Calculated properties

Na₃FeSe₃ (P2₁/c, monoclinic) by DFT (r2SCAN) → average Bader volume of Na 10.1 Å³, average Bader volume of Fe 12.8 Å³, average Bader volume of Se 43.2 Å³